crystal & symmetry & method & result \\
\hline
InAl2As3 & P3m1 & PET-OMAD-S (machine-learned potential) & volume of the unit cell (6 atoms) 147.5 Å³ \\
LaTa2Fe3 & No. 123 & r2SCAN+rVV10 & volume of the unit cell 95.20 Å³; number of formula units Z 1; volume per atom 15.87 Å³ \\